Simulation summary

tetragonal KAc(CN2)2 in I422; r2SCAN; EFG Vzz (K) 2.27 ×10²¹ V/m²; quadrupole asymmetry parameter for potassium 0.00; absolute value of the nuclear quadrupole coupling constant of potassium 3.32 MHz; frequency of the uppermost K NQR line 1.66 MHz; EFG Vzz (Ac) 2.02 ×10²¹ V/m²; quadrupole asymmetry parameter for actinium 0.00